DFT results

La6MgIn5 (Cmmm) | r2SCAN | N(EF) 0.62 per eV per atom
K4Ce3AgS8 (R-3m) | r2SCAN+rVV10 | N(EF) 0.91 per eV per atom
IrCu7Zn3 (Cm) | r2SCAN | N(EF) 0.33 per eV per atom
Ba3YPt2O9 (P-3m1) | r2SCAN | N(EF) 0.56 per eV per atom
Y4Co2Pd (Cm) | r2SCAN | N(EF) 0.69 per eV per atom
Zr4AsP3 (R-3m) | r2SCAN | N(EF) 0.43 per eV per atom
Ba4In3Ge (Pmm2) | r2SCAN | N(EF) 0.21 per eV per atom
ScMoB2 (Amm2) | r2SCAN | N(EF) 0.35 per eV per atom
BaNi12P6 (R-3m) | r2SCAN | N(EF) 0.65 per eV per atom
VFe3Al2 (Cmmm) | r2SCAN | N(EF) 0.62 per eV per atom
Ba2Ru2Ge2N (C2/m) | r2SCAN | N(EF) 0.39 per eV per atom
Zr2TcIr (Fm-3m) | r2SCAN | N(EF) 0.22 per eV per atom
Sc5Pt2Sb (I4/mcm) | r2SCAN | N(EF) 0.65 per eV per atom
Mn2MoAl (Fm-3m) | r2SCAN | N(EF) 0.41 per eV per atom
Ca2MnCrN4 (Pmmn) | r2SCAN | N(EF) 0.053 per eV per atom
CaNiPdSi2 (I-4m2) | r2SCAN | N(EF) 0.53 per eV per atom